When LiAlSi2C3 [P63/mmc] is calculated with r2SCAN meta-GGA, the volume of the unit cell is 147.3 Å³ and the number of formula units Z is 2. When FeP3N6 [P43212] is calculated with r²SCAN+rVV10, the volume of the unit cell is 475.6 Å³, the number of atoms in the cell is 40 and the volume per atom is 11.89 Å³. We ran GGA-PBEsol on Ba2EuCaMg2 [I4/mmm] (remark: not the ground state) and found that its volume of the unit cell (Z = 4) is 948.2 Å³. When HoAu2 [I4/mmm] is calculated with PBE+D3, the volume of the unit cell is 120.7 Å³, the number of atoms in the cell is 6 and the volume per atom is 20.12 Å³. We ran SevenNet-0 (machine-learned potential) on Zn3SSeTe [P3m1] and found that its volume of the unit cell is 146.1 Å³ and its number of atoms in the cell is 6. We ran r²SCAN+rVV10 on Sr5Bi2Sb2 [Cmce] and found that its volume of the unit cell is 1301 Å³ and its number of atoms in the cell is 36. When ZrNbFe2P2 [Pmn21] is calculated with mBEEF, the volume of the unit cell is 155.5 Å³ and the number of formula units Z is 2. When Mg3Be4STe6 [R3m] is calculated with r2SCAN meta-GGA, the volume of the unit cell (hexagonal axes) is 1078 Å³ and the number of formula units Z is 3. We ran PBE+U on TlFeMo2O8 [P-3m1] and found that its volume of the unit cell (12 atoms) is 218.9 Å³ and its volume per atom is 18.24 Å³. When ZrNiSn half-Heusler is calculated with PET-MAD-S 1.6 (machine-learned potential), the volume of the unit cell (12 atoms) is 228.6 Å³. When wurtzite-derived BeSiN2 is calculated with r2SCAN meta-GGA, the volume of the unit cell is 133.3 Å³ and the number of atoms in the cell is 16. We ran r2SCAN meta-GGA on Ti3TaGa2C2 [P3m1] and found that its volume of the unit cell (Z = 1) is 109.7 Å³.